Calculations on GeSe2 (germanium diselenide) [P4_2/nmc, no. 137] with r2SCAN+rVV10 yield a cell volume (Z = 8) of 625.7 Å³.
With optPBE-vdW, we obtain for ZrFeNiSi2 [I-4m2] a conventional cell volume of 138.8 Å³ and a number of formula units Z of 2.
With PET-OMat-S (machine-learned potential), we obtain for MnB4 (manganese tetraboride) [Immm, no. 71] a volume of the unit cell of 72.86 Å³ and a number of atoms in the cell of 10.
With r2SCAN, we obtain for Ge2TaTi2 [Pmc2_1, no. 26] a conventional cell volume (Z = 2) of 160.8 Å³ and a volume per atom of 16.08 Å³.
Calculations on As3OsTh4 [P4/nmm, no. 129] with r2SCAN yield a volume of the conventional unit cell (16 atoms) of 428.5 Å³.
With r2SCAN, we obtain for C5Nb2Ta3 [I4/mmm, no. 139] a cell volume V of 225.4 Å³ and a number of atoms in the cell of 20.
With PBEsol, we obtain for BaCl12Sn2Sr [R-3m, no. 166] a unit cell volume (hexagonal axes) of 1559 Å³ and a number of formula units Z of 3.
With r2SCAN, we obtain for H3PdYb [Pm-3m, no. 221] a cell volume (Z = 1) of 50.35 Å³ and a volume per atom of 10.07 Å³.
Calculations on GeHfTe3 [Pnma, no. 62] with r2SCAN+rVV10 yield a volume of the unit cell of 632.8 Å³ and a number of formula units Z of 4.
With HSE06, we obtain for Ti2HfNi [P4/mmm] a volume of the unit cell (4 atoms) of 65.61 Å³ and a volume per atom of 16.40 Å³.
Calculations on AuCuS [Cmme, no. 67] with r2SCAN yield a cell volume V of 250.0 Å³ and a number of atoms in the cell of 12.
Calculations on NiCoAl4 [I422] with PBE yield a conventional cell volume of 169.6 Å³, a number of atoms in the cell of 12 and a volume per atom of 14.14 Å³.
Calculations on Ir6S3Te [R3, no. 146] with PET-OMAD-S (machine-learned potential) yield a unit cell volume (hexagonal axes, 30 atoms) of 501.2 Å³ and a volume per atom of 16.71 Å³.
Calculations on monoclinic GaAlO3 [C2/m] with HSE06 yield a unit cell volume (Z = 4) of 196.8 Å³.
Calculations on CdGeI2O2 [Pmm2, no. 25] with PBE+D3(BJ) yield a cell volume (Z = 1) of 131.8 Å³ and a volume per atom of 21.96 Å³.
Calculations on CdHg3Se2STe [Cm] with r2SCAN yield a volume of the unit cell of 478.4 Å³, a number of formula units Z of 2 and a volume per atom of 29.90 Å³.
With r2SCAN, we obtain for Nb2Sn3Zr3 [P6_3/mcm, no. 193] a cell volume V (16 atoms) of 341.6 Å³.
With r2SCAN+D4, we obtain for BrClN [P-1, no. 2] a cell volume (6 atoms) of 165.0 Å³.
Calculations on pseudowollastonite-type strontium germanate with r2SCAN yield a conventional cell volume of 958.8 Å³ and a number of formula units Z of 12.
With PBEsol, we obtain for Cd3CaO4 [Cmmm] a unit cell volume of 210.3 Å³, a number of formula units Z of 2 and a volume per atom of 13.14 Å³.
Calculations on LaY3Hf2Ta2N10 [Pm] with PBEsol yield a cell volume (18 atoms) of 232.4 Å³ and a volume per atom of 12.91 Å³.
Calculations on Cu2MoTi [Pmmm, no. 47] with r2SCAN yield a volume of the conventional unit cell (Z = 1) of 54.71 Å³ and a volume per atom of 13.68 Å³.
With r2SCAN, we obtain for BaCd2P2 [P-3m1] a unit cell volume of 128.8 Å³ and a number of atoms in the cell of 5.
With r2SCAN, we obtain for Ga4LuNi2Sc [Amm2, no. 38] a cell volume V of 252.2 Å³, a number of formula units Z of 2 and a volume per atom of 15.76 Å³.
Calculations on ZrTiC [R3m] with r2SCAN yield a unit-cell volume (hexagonal axes, Z = 3) of 136.6 Å³.
With r2SCAN+D3(BJ)-ATM, we obtain for ClFHNa [Pmn2_1, no. 31] a cell volume of 124.5 Å³ and a number of formula units Z of 2.
With SevenNet-0 (machine-learned potential), we obtain for MoW [Cmme, no. 67] a unit cell volume of 129.0 Å³ and a number of formula units Z of 4.
Calculations on Li3V2O5 [P1] with r2SCAN+U yield a unit cell volume (Z = 2) of 171.2 Å³.
With PET-OMat-S (machine-learned potential), we obtain for CoFeMoSi [F-43m, no. 216] a volume of the unit cell (Z = 4) of 194.6 Å³.
With r2SCAN, we obtain for GaO18Ti36 [P3m1, no. 156] a conventional cell volume (Z = 1) of 674.3 Å³.
With TM, we obtain for FeLaNiSi2 [I-4m2, no. 119] a unit cell volume (10 atoms) of 157.6 Å³ and a volume per atom of 15.76 Å³.
With r2SCAN, we obtain for AgZnZr [P-6m2, no. 187] a volume of the unit cell of 53.11 Å³ and a number of formula units Z of 1.